Computed values

TiNbC2 in P2/m, no. 10 by r²SCAN => unit cell volume 128.8 Å³, number of formula units Z 3
YGa2 in P6/mmm by revTPSS => unit cell volume (Z = 1) 60.77 Å³, volume per atom 20.26 Å³
AuAlO2 in Pna21, no. 33 by PBEsol => unit cell volume (16 atoms) 219.1 Å³, volume per atom 13.69 Å³
NaRu2O4 in Pnma by r²SCAN => unit cell volume 297.4 Å³, number of formula units Z 4
zinc-blende ZnO by r²SCAN+rVV10 => unit cell volume 94.13 Å³, number of formula units Z 4, volume per atom 11.77 Å³
Mn3IrN in P-4m2 by MACE-MPA-0 (machine-learned potential) (remark: doubtful) => unit cell volume 55.35 Å³, number of formula units Z 1, volume per atom 11.07 Å³
Rb5Ni2FeO6 in I-42d, no. 122 by PBE+U => unit cell volume 1119 Å³, number of formula units Z 4
ScPtCuIn in F-43m, no. 216 by BEEF-vdW => unit cell volume (Z = 4) 282.6 Å³, volume per atom 17.66 Å³
Y2H3S in P4/nmm, no. 129 by r²SCAN+rVV10 => unit cell volume (Z = 2) 161.0 Å³, volume per atom 13.42 Å³
NbV5AuSn in Pmm2 by r²SCAN => unit cell volume 126.6 Å³, number of formula units Z 1
Ni3AgCu2Bi2 in Pmm2, no. 25 by revPBE => unit cell volume (Z = 1) 131.8 Å³
SrSi2O2N2 in Cmc21, no. 36 by r²SCAN+rVV10 => unit cell volume (28 atoms) 341.9 Å³
Ca2CdI2Br4 in C2/m, no. 12 by SevenNet-l3i5+D3(BJ) (machine-learned potential) => unit cell volume (Z = 2) 605.2 Å³
Sm2Ti2O5S2 in I4/mmm, no. 139 by r²SCANh => unit cell volume 334.8 Å³, number of formula units Z 2
Ti2Fe2IrPtAl2 in P-4m2 by r²SCAN => unit cell volume 108.4 Å³, number of atoms in the cell 8
PtTe in R-3m by PBEsol => unit cell volume (hexagonal axes) 269.6 Å³, number of atoms in the cell 12, volume per atom 22.47 Å³
MgPb2HgTe4 in P2/m, no. 10 by PET-OMat-S (machine-learned potential) => unit cell volume 253.5 Å³, number of atoms in the cell 8, volume per atom 31.69 Å³
In14CrGe6S28 in P-1 by r²SCANh => unit cell volume (Z = 1) 1102 Å³, volume per atom 22.50 Å³
Ti2V2C3 in I4/mmm by vdW-DF-cx => unit cell volume (14 atoms) 147.9 Å³
Li2(SH)(SeH) in Pm, no. 6 by r²SCAN => unit cell volume (6 atoms) 102.3 Å³
Ta3Cu2 in I4/mmm by PBEsol => unit cell volume (Z = 2) 153.1 Å³, volume per atom 15.31 Å³
BaSrZrSnO6 in F-43m, no. 216 by PBEsol => unit cell volume (40 atoms) 564.0 Å³, volume per atom 14.10 Å³
Co4HfZrSi4 in C2/m, no. 12 by r²SCAN => unit cell volume 263.2 Å³, number of atoms in the cell 20
YAgTeSe in P2/m, no. 10 by SCAN+rVV10 => unit cell volume 210.0 Å³, number of formula units Z 2
Cd4HgZnS6 in P3m1 by HSE06 => unit cell volume 295.8 Å³, number of atoms in the cell 12, volume per atom 24.65 Å³
Ta2NbW3Mo6 in Immm, no. 71 by PET-OMat-S (machine-learned potential) => unit cell volume 393.1 Å³, number of atoms in the cell 24, volume per atom 16.38 Å³
PdAl2Ge2 in P-3m1, no. 164 by PET-OMat-S (machine-learned potential) => unit cell volume 91.82 Å³, number of formula units Z 1, volume per atom 18.36 Å³
Co2RuPdCu3 in Fmm2, no. 42 by r²SCAN => unit cell volume 343.1 Å³, number of formula units Z 4
MnNiH4 in P4/mmm, no. 123 by PBEsol => unit cell volume 33.77 Å³, number of atoms in the cell 6, volume per atom 5.629 Å³
InAg2Bi in Pmmn, no. 59 by BEEF-vdW (remark: doubtful: it relaxed to a cell whose proportions differ from the given one's by over 8%) => unit cell volume (Z = 2) 201.6 Å³, volume per atom 25.20 Å³
ScZr3Fe2Al6 in R3m by r²SCAN => unit cell volume (hexagonal axes, Z = 3) 612.7 Å³
Sr2LiAgP2 in Pmm2, no. 25 by PBEsol => unit cell volume (12 atoms) 267.8 Å³, volume per atom 22.32 Å³